Computed values

compound  symmetry  method  remark  energy of mixing from Pb2SnS3 and Cd2SnS3 in the Pmmn structure [meV/atom]
Cd3PbSn2S6  Pm, monoclinic  GGA-PBEsol  doubtful: the cell and its end members may not have kept one structure  12.34